First-principles data

formula  symmetry  system  theory  remark  work function Φ [eV]
WC-type zirconium monotelluride  -  (11-20) face, outermost layer ZrTe, subsurface ZrTe  r2SCAN  -  3.65
B20 iron monosilicide  -  (111) face, outermost layer Fe, subsurface 3 Si  r2SCAN  -  4.31
YPd2Ga3  #191  (10-11) face, outermost layer a half-occupied layer of Ga, subsurface Pd  r2SCAN  -  4.39
YAl2Si2  #164  (01-13) face  r2SCAN  -  4.19
Ti2ZnB2  #65  (010) face, outermost layer Ti, subsurface B  r2SCAN  -  3.38
Ni2CuAl3  #123  (001) face, outermost layer Cu, subsurface Al  r2SCAN  -  4.40
Er5Au2Sb  I4/mcm  (001) surface, ending in 2 Er over ErAu2  r2SCAN  -  3.04
beta′-Mg9Si5  -  (20-23) face  r2SCAN  -  4.02
Mg6MnGa2  -  (10-10) film, about 14 Å thick (on the ordered crystal's own axes)  HSE12s  not the ground state; doubtful  3.88
CuCr2Se4  #227  (110) face, outermost layer a half-occupied layer of Se, subsurface Cr  r2SCAN  -  4.79
RhCu4  #166  (01-12) face  r2SCAN  -  4.71
ZrReS4  -  two-dimensional structure  PBEsol  -  5.87
spinel Yb2MnS4  -  (110) face, outermost layer YbMnS2, subsurface YbS2  r2SCAN  -  5.48
Ru2CoCuAl4  #99  (110) face, 8.4 Å thick layer  HSE06  doubtful  4.79
Hf3PdN  #63  (130) face  r2SCAN  -  3.92
Y2Rh3Ge5  #72  (110) face, outermost layer RhGe, subsurface 2 Ge  r2SCAN  -  4.51
Mg6Ga2N  Fm-3m  (111) surface, 9.9 Å film  rev-vdW-DF2  -  3.82
Hf4TaC5  #166  (10-110) face, outermost layer Hf4TaC5, subsurface Hf4TaC5  r2SCAN  -  3.75
Sc2WMn3  #12  (001) face, outermost layer Sc, subsurface WMn2  r2SCAN  -  2.60
Nb2Ni7  #12  (001) face, 17.6 Å thick layer  r2SCAN+rVV10  -  5.17
La5RuSn2  Pbam  (100) surface  r2SCAN+rVV10  -  2.56
Li3MgZn  #63  (151) face  r2SCAN  -  3.60
Sr2YRh4Sn3  #115  (100) face, outermost layer SrRh2Sn2, subsurface SrYRh2Sn  r2SCAN  -  3.63
Mo3Fe2C  #213  (211) face  r2SCAN  -  4.09
Au3Ag2  I4/mmm  (110) surface, 6.1 Å film  HSE06  -  4.65
Heusler LuNi2Sn  Fm-3m  (111) surface, ending in half a plane of Lu over Ni  r2SCAN  -  2.88
HfRuGe  #189  (0001) face, outermost layer Hf3Ge, subsurface Ru3Ge2  r2SCAN  -  4.10
Cr3Rh  #223  (110) face, outermost layer a half-occupied layer of Rh, subsurface Cr  r2SCAN  -  4.13
AuSnAs  -  thin (11-20)-oriented layer, thickness t ≈ 8 Å (ordered-cell indices), Li substitution at the outermost Au sites  PBEsol  -  3.76
Fe4Co5  #139  (110) face  r2SCAN  -  4.86
Ba4Mn3ScO12  #166  (0001) face, outermost layer a half-occupied layer of Sc, subsurface 3 O  r2SCAN  -  3.34
BaNi2Ge  Pmmn  (010) surface, ending in Ni over BaGe  r2SCAN  -  3.24